| Formula | Space group | Method | min. optical phonon freq. at Γ (imag. as negative) [cm^-1] |
|---|---|---|---|
| tetragonal Zn3AuPd2 | P4/mmm, tetragonal | HISS | 62.13 |
| monoclinic SnInAg | P2/m, monoclinic | PET-MAD-S 1.6 (machine-learned potential) | 26.24 |